inverse trirutile Cr$_{2}$WO$_{6}$ in P4$_{2}$/mnm (start: r²SCAN) was studied in G0W0@r2SCAN, where its r2SCAN+G0W0 band gap equals 2.03 eV, its smallest direct QP gap between same-spin bands from single-shot GW on r2SCAN equals 2.24 eV, its CBM exchange splitting ΔE$_{ex}$ (G₀W₀/r²SCAN) equals 0.00 eV and its spin splitting ΔE$_{VBM}$ (G₀W₀/r²SCAN) equals 0.00 eV.